With GGA-PBE, we obtain for CdHfO3 (space group Pnc2) a volume of the unit cell (20 atoms) of 262.0 Å³. With MS2, we obtain for BiMn2O5 (space group Pbam) a volume of the unit cell of 366.7 Å³, a number of atoms in the cell of 32 and a volume per atom of 11.46 Å³. With EAM (force field), we obtain for triclinic W2Mo8AlNi (space group P-1) a volume of the unit cell (12 atoms) of 187.0 Å³ and a volume per atom of 15.58 Å³. Calculations on cubic Si7Ge (space group P-43m) with GFN1-xTB (tight binding) yield a volume of the unit cell of 178.3 Å³ and a number of formula units Z of 1. Calculations on orthorhombic Ta4SiTe4 (space group Ibam) with r²SCAN yield a volume of the unit cell (Z = 4) of 1011 Å³. With HSE, we obtain for orthorhombic ZnAlAsSe (space group Pmn21) a volume of the unit cell (Z = 2) of 184.2 Å³ and a volume per atom of 23.02 Å³. With DFT-LDA, we obtain for orthorhombic In3PAsSb (space group Imm2) a volume of the unit cell of 337.9 Å³, a number of atoms in the cell of 12 and a volume per atom of 28.16 Å³. With PBE0, we obtain for orthorhombic perovskite ScAlO3 a volume of the unit cell (20 atoms) of 185.0 Å³ and a volume per atom of 9.250 Å³. Calculations on tetragonal SrMoO2N (space group P4/mmm) with r²SCAN yield a volume of the unit cell of 62.30 Å³ and a number of formula units Z of 1. With r²SCAN, we obtain for tetragonal BaLaMnRuO6 (space group I-4) a volume of the unit cell of 253.2 Å³ and a number of formula units Z of 2. Calculations on rhombohedral double perovskite NiLa2MnO6 with MACE-MPA-0 (machine-learned potential) yield a volume of the unit cell (hexagonal axes, Z = 3) of 364.3 Å³. With r2SCAN+rVV10, we obtain for tetragonal CdPb2O (space group I4/mmm) a volume of the unit cell of 862.4 Å³ and a number of atoms in the cell of 40. With r²SCAN, we obtain for tetragonal Sc5Ir4Ga (space group P4/m) a volume of the unit cell (10 atoms) of 169.5 Å³ and a volume per atom of 16.95 Å³. With r²SCAN, we obtain for monoclinic SnWO4 (space group P21/c) a volume of the unit cell of 279.4 Å³, a number of formula units Z of 4 and a volume per atom of 11.64 Å³. With r²SCAN, we obtain for monoclinic LaVO4 a volume of the unit cell (Z = 4) of 334.3 Å³ and a volume per atom of 13.93 Å³. With MACE-MPA-0 (machine-learned potential), we obtain for monoclinic MgZn5O6 (space group C2) a volume of the unit cell of 297.0 Å³ and a number of atoms in the cell of 24. Calculations on tetragonal Hf4RhIn (space group P4/mmm) with PET-OMat-S (machine-learned potential) yield a volume of the unit cell (6 atoms) of 123.9 Å³. With r²SCAN, we obtain for orthorhombic TiRh3Ga2 (space group Cmme) a volume of the unit cell (24 atoms) of 333.1 Å³ and a volume per atom of 13.88 Å³. With r²SCAN, we obtain for orthorhombic ThPt (space group Cmcm) a volume of the unit cell of 197.4 Å³ and a number of atoms in the cell of 8. Calculations on tetragonal Ni4ZnAl3 (space group P4/mmm) with r²SCAN yield a volume of the unit cell of 93.56 Å³, a number of formula units Z of 1 and a volume per atom of 11.70 Å³. With r²SCAN, we obtain for monoclinic Ca8Cu3Ni (space group Pm) a volume of the unit cell of 362.2 Å³ and a number of atoms in the cell of 12. Calculations on HfZr2O6 (space group P42/nmc) with r²SCAN yield a volume of the unit cell of 202.1 Å³ and a number of formula units Z of 2. Calculations on Hf6CuSb2 (space group P-62m) with r²SCAN yield a volume of the unit cell (9 atoms) of 186.7 Å³ and a volume per atom of 20.74 Å³. Calculations on hexagonal ZrPdSn (space group P63mc) with LAK yield a volume of the unit cell of 127.3 Å³ and a number of formula units Z of 2. With GGA-PBEsol, we obtain for monoclinic Fe3Pt5Co2 (space group P2/m) a volume of the unit cell (Z = 1) of 132.4 Å³ and a volume per atom of 13.24 Å³. Calculations on ThSiO4 (space group I41/amd) with r2SCAN+D4 yield a volume of the unit cell (Z = 4) of 321.7 Å³. With MACE-MPA-0 (machine-learned potential), we obtain for tetragonal Gd2SbO2 (space group I4/mmm) a volume of the unit cell (10 atoms) of 204.1 Å³. With GGA-PBEsol, we obtain for orthorhombic Ti2NbVSi8 (space group C222) a volume of the unit cell of 327.6 Å³ and a number of atoms in the cell of 24. With r²SCAN, we obtain for monoclinic Sc6AsTe3Se2 (space group C2/m) a volume of the unit cell (Z = 2) of 549.8 Å³. With HSE, we obtain for triclinic In5GaP4As2 (space group P1) a volume of the unit cell of 307.4 Å³, a number of atoms in the cell of 12 and a volume per atom of 25.62 Å³. With GGA-PBE, we obtain for cubic CuAlCr4S8 (space group F-43m) a volume of the unit cell of 988.6 Å³, a number of formula units Z of 4 and a volume per atom of 17.65 Å³. Calculations on rock-salt BaO with HSE yield a volume of the unit cell (8 atoms) of 169.4 Å³.